| Formula | Theory | Result |
|---|---|---|
| TiN(001) (rock salt type) with a Ni(111) overlayer | r2SCAN+rVV10 | work of separation 2.78 J/m²; work of adhesion (at most twice the metal's surface energy) 2.78 J/m²; contact angle 82.7 degrees; spacing 2.07 Å |
| P4/mmm NbRu(101) on Fm-3m Pd(111), fit 2 | r2SCAN+rVV10 | work of separation 4.69 J/m²; shortest distance across 2.48 Å; contact potential -0.748 eV |
| tetragonal IrO2(100)/cubic NdHg(110) interface | r2SCAN+rVV10 | work of separation 3.56 J/m²; shortest distance across 2.23 Å; contact potential 2.63 eV |
| cubic ZnS(110)/orthorhombic CaTiO3(001) interface, coincidence cell 2 | r2SCAN+rVV10 | work of separation 1.05 J/m²; shortest distance across 2.01 Å; interface dipole 1.79 eV |
| orthorhombic NiGe(101)/tetragonal VNi3(101) interface | r2SCAN+rVV10 | work of separation 5.00 J/m²; shortest distance across 2.21 Å; contact potential -0.05 eV |
| B-ended MgB2(10−14) (aluminium diboride type) with a CoAl(110) overlayer | r2SCAN+rVV10 | work of separation 2.93 J/m²; work of adhesion (at most twice the metal's surface energy) 2.93 J/m²; contact angle 84 degrees; spacing 1.27 Å |
| hexagonal WS2(0001)/orthorhombic CaSc2O4(100) interface | r2SCAN+rVV10 | work of separation 0.42 J/m²; shortest distance across 3.04 Å; interface dipole 0.28 eV |
| Fd-3m NdPt2(110) on P-62m TaN(10-11) | r2SCAN+rVV10 | work of separation 3.05 J/m²; shortest distance across 2.42 Å; contact potential -1.14 eV |
| orthorhombic PtGeSe(010)/monoclinic Ga2O3(100) interface, coincidence cell 2 | r2SCAN+rVV10 | work of separation 0.430 J/m²; shortest distance across 2.86 Å; interface dipole -0.417 eV |
| monoclinic PbTi3O7(001)/rhombohedral AgScO2(0001) interface | r2SCAN+rVV10 | work of separation 1.26 J/m²; shortest distance across 2.21 Å; interface dipole 0.840 eV |
| P-4m2 InGaAs2(100) [zincblende (110)] on I-42d CuInSe2(110) | r2SCAN+rVV10 | work of separation 1.27 J/m²; shortest distance across 2.35 Å; interface dipole -0.31 eV |
| Ag(111) on WO2(111) (tugarinovite structure) | r2SCAN+rVV10 | work of separation 1.24 J/m²; work of adhesion (at most twice the metal's surface energy) 1.24 J/m²; contact angle 90 degrees; spacing 2.19 Å |